{"formula": "LaNiO2", "sg": "P4/mmm", "case": "-2.4% biaxial strain in the (001) plane, other dimensions held", "xc": "PBEsol+DMFT", "γ [mJ/(mol K²)]": 17.608}
{"formula": "Nb4V2C3", "case": "(10-10) film, about 9 Å thick ({11-20} on the underlying hexagonal axes)", "xc": "PBEsol+DMFT", "γ [mJ/(mol K²)]": 17.442}
{"formula": "Fe7Ni", "sg": "Fm-3m", "xc": "PBEsol+DMFT", "remark": "not the ground state", "γ [mJ/(mol K²)]": 149.92}
{"formula": "orthorhombic Sc4FeCu3", "sg": "Pmmm", "xc": "PBEsol+DMFT", "γ [mJ/(mol K²)]": 15.640}
{"formula": "NiIn2", "sg": "Fm-3m", "xc": "PBEsol+DMFT", "γ [mJ/(mol K²)]": 3.471}
{"formula": "monoclinic SnTiSe2Te2", "sg": "P2/m", "xc": "PBEsol+DMFT", "γ [mJ/(mol K²)]": 4.482}
{"formula": "tetragonal HfPdFeGa", "sg": "I-4m2", "case": "under +1.2% shear between [001] and [110]", "xc": "PBEsol+DMFT", "γ [mJ/(mol K²)]": 21.060}
{"formula": "tetragonal LaRu2GeSi", "sg": "I4mm", "case": "(001) biaxial strain, ε = +2.25%", "xc": "PBEsol+DMFT", "γ [mJ/(mol K²)]": 5.415}
{"formula": "Ba2Mn2As2N", "sg": "C2/m", "xc": "PBEsol+DMFT", "γ [mJ/(mol K²)]": 28.756}
{"formula": "monoclinic Sr2Nb3O8", "sg": "C2/m", "xc": "PBEsol+DMFT", "γ [mJ/(mol K²)]": 18.02}
{"formula": "tetragonal Cu4CoAl5", "sg": "P4/mmm", "case": "keeping the Ir4CoAl5 lattice", "xc": "PBEsol+DMFT", "γ [mJ/(mol K²)]": 10.69}
{"formula": "monoclinic MnReB8", "sg": "P2/m", "xc": "PBEsol+DMFT", "γ [mJ/(mol K²)]": 12.22}